| Compound | Space group | Functional | avg. Im ε$_{inter}$ for λ from 800 to 2500 nm |
|---|---|---|---|
| NbPS | Immm | r2SCAN | 13 |